First-principles data

Q: What does r²SCAN give for tetragonal BaScMg2 (space group #123)?
A: The reflectance at 450 nm is 50 %, the reflectance at 550 nm is 54 %, the reflectance at 633 nm is 56 % and the reflectance at 650 nm is 57 %.

Task: estimate the r²SCAN+rVV10 result for triclinic C4H16N10O6Se (space group #2).
Answer: energy above hull (E_hull) 175 meV atom⁻¹, crystal binding energy relative to isolated atoms 4.12 eV atom⁻¹ and theoretical density 1.92 g/cm3

Q: What does r²SCAN+U give for monoclinic Na2FeH2F8 (space group #12)?
A: The electric field gradient (EFG) V_zz at hydrogen nuclei is 2.67 ×10²¹ V/m², the EFG asymmetry parameter η at the H site is 0.01, the H quadrupolar coupling constant C_Q (absolute value) is 0.184 MHz and the position of the highest-frequency peak in the hydrogen NQR spectrum is 0.139 MHz.

Q: What does r²SCAN+rVV10 give for tetragonal Pu2Ti2O5Te2 (space group #139)?
A: The E_exf is 26.7 meV Å⁻², the exfoliation energy is 37 meV atom⁻¹, the Φ_monolayer is 5.15 eV, the net magnetic moment of the monolayer is 9.99 μB per formula unit and the geometric thickness of one layer (without vdW radii) is 10.25 angstrom.

Task: estimate the HSE06+SOC result for electrons as charge carriers in tetragonal ordered In0.5Ga0.5S (space group #140).
Answer: 900 K Seebeck coefficient when doped to 1e+18 carriers per cubic centimeter -17 μV K⁻¹, 900 K Seebeck coefficient when doped to 1e+19 carriers per cubic centimeter -38 μV K⁻¹ and 900 K Seebeck coefficient when doped to 1e+20 carriers per cubic centimeter -85 μV K⁻¹

Task: estimate the r²SCAN+SOC result for tetragonal FeAl3 (space group #136) (remark: The undoped crystal's own electrons and holes change the coefficient by 10 μV/K or more up to 10¹⁸ per cm³ at 300 K, up to 10¹⁹ at 600 K and up to 10²⁰ at 900 K, and the second set's often at heavier doping and lower temperature too. Those values hang on the gap, and on giving electrons and holes the same relaxation time. HSE06 gives these bands a gap of 0.65 eV).
Answer: σ_aa/τ at zero doping and T = 300 K 0.010 ×10¹⁸ per Ω m s, σ_aa/τ at zero doping and T = 600 K 0.43 ×10¹⁸ per Ω m s, σ_aa/τ at zero doping and T = 900 K 1.8 ×10¹⁸ per Ω m s, c-axis electrical conductivity per relaxation time σ/τ of the undoped material at 300 K 0.022 ×10¹⁸ per Ω m s, c-axis electrical conductivity per relaxation time σ/τ of the undoped material at 600 K 0.77 ×10¹⁸ per Ω m s and c-axis electrical conductivity per relaxation time σ/τ of the undoped material at 900 K 2.9 ×10¹⁸ per Ω m s

Q: What does r²SCAN give for tetragonal Y5ZnSi2 (space group #140)?
A: The L* value is 72, the a* value is -1, the yellowness (b*) is 6 and the CIELAB chroma C* is 6.

Task: estimate the r²SCAN+rVV10 result for the (010) facet of orthorhombic LiCdBi (space group #62).
Answer: specific surface energy 0.5 J/m²

Q: What does r²SCAN+rVV10 with HSE06 band edges give for F-site Cl in monoclinic Ge3F8 (space group #14) (site 4e at 0.02 0.56 0.36, in the growth that favours it most)?
A: The formation energy (E_F = E_g/2) is 0.64 eV.

Task: estimate the r²SCAN result for cubic Ca3YAu4 (space group #229).
Answer: Ca–Au nearest-neighbor distance 3.11 angstrom and Y–Au nearest-neighbor distance 3.11 angstrom

Task: estimate the GGA-PBEsol result for a (001) thin film of CoNi2 (about 10 Å thick).
Answer: net magnetic moment μ 1.1 μB per atom

Task: estimate the r²SCAN result for tetragonal Sc2MgRh3 (space group #123).
Answer: room-temperature resistivity 5 μΩ·cm

Task: estimate the r²SCAN result for monoclinic Ni8Si2Sb (space group #12).
Answer: absorptive part of the interband relative permittivity at 3 eV 10 and absorptive part of the interband relative permittivity at 5 eV 9.5

Task: estimate the r²SCAN+rVV10 with HSE06 band edges result for interstitial H in MgCdTe2 (space group R3m).
Answer: transition level ε(−/+) measured from the VBM 1.07 eV and transition level ε(−/+) measured down from the CBM 1.15 eV

Task: estimate the r²SCAN with HSE06 band edges result for Zn-site Cu in calcite-type ZnCO3.
Answer: emission FWHM at 300 K for hole capture in charge state -1 0.71 eV

Q: What does r²SCAN+U shifted to the HSE06 gap give for monoclinic FrMn(SeO4)2 (space group #12)?
A: The refractive index at 589 nm in a direction 16° from the a axis is 1.71, the refractive index at 589 nm for light polarized along b is 1.81 and the refractive index at 589 nm at 12° to the c axis is 1.82.

Q: What does r²SCAN give for rhombohedral Sr2YbPaO6 (space group #166)?
A: The in-plane electron effective mass m*_ab is 28 m_e and the c-axis electron effective mass is 20 m_e.

Task: estimate the HSE result for monoclinic C16H12ClNO2S (space group #9).
Answer: calculated min. direct gap 2.27 eV and calculated band-gap energy (incl. SOC) 2.13 eV

Task: estimate the r²SCAN with HSE06 band edges result for a Li-site vacancy in cubic LiAlGe (space group #216) (in the growth that favours it most).
Answer: formation energy (E_F = E_g/2) -0.05 eV

Q: What does r²SCAN give for InSe2 (space group Cmcm)?
A: The average Bader volume of In is 17.3 Å^3 and the average Bader volume of Se is 28.4 Å^3.

Task: estimate the HSE result for monoclinic Li3LaU2Se6 (space group #12).
Answer: calculated band gap 0.7 eV

Q: What does r²SCAN+rVV10 give for the (001) facet of tetragonal KMnAs (space group #129) (K-terminated, with As beneath) (remark: The ionisation energy lies outside the usual range, so it may be wrong)?
A: The outward displacement of the outermost K atoms relative to the slab centre is 0.01 angstrom.

Q: What does r²SCAN give for cubic Yb3GaC (space group #221)?
A: The theoretical density is 8.95 g/cm3.

Q: What does r²SCAN give for tetragonal La4Ag3Sn (space group #139)?
A: The La–Ag nearest-neighbor distance is 3.28 angstrom and the La–Sn nearest-neighbor distance is 3.36 angstrom.

Q: What does HSE give for tetragonal MgGeN2 (space group #122)?
A: The volume per atom is 12 Å³/atom.

Q: What does r²SCAN give for tetragonal Ba8Rh3RuO16 (space group #139)?
A: The local magnetic moment on Ru is 1.42 Bohr magnetons.

Q: What does r²SCAN+U give for FeAl2TeO8 (space group Cmmm)?
A: The F_vib(50 K) is 87 meV atom⁻¹, the F_vib(100 K) is 86 meV atom⁻¹, the F_vib(200 K) is 82 meV atom⁻¹, the F_vib(298 K) is 72 meV atom⁻¹, the F_vib(600 K) is 11 meV atom⁻¹ and the F_vib(1000 K) is -124 meV atom⁻¹.

Q: What does r²SCANh give for triclinic TlInP2Se6 (space group #2)?
A: The calculated min. direct gap is 2.51 eV.

Task: estimate the WC result for RbSc2TlSe4 (space group P-6m2) (remark: doubtful: it includes the strain energy of another functional's geometry).
Answer: ΔE_f -1.5 eV atom⁻¹

Q: What does r²SCAN shifted to the HSE06 gap give for Cs2SeF6 (space group P-3m1)?
A: The long-wavelength refractive index is 1.65, the ion-clamped dielectric constant is 2.71, the index of refraction at 589 nm is 1.67, the optical birefringence (λ → ∞) is 0.016, the optical anisotropy Δn (589 nm) is 0.015 and the Abbe's number is 36.

Q: What does r²SCAN give for Y3Ir7Ga2 (space group R-3m)?
A: The elastic stiffness constant C11 is 346 GPa, the elastic stiffness constant C12 is 133 GPa, the elastic stiffness constant C13 is 134 GPa, the elastic stiffness constant C33 is 365 GPa, the elastic stiffness constant C44 is 70.0 GPa and the elastic stiffness constant C14 is 10.5 GPa.

Q: What does HSE06 with r²SCAN's spin-orbit shift give for ZrNI on GeBi2Te4?
A: The calculated band gap E_g of the top layer is 1.17 eV.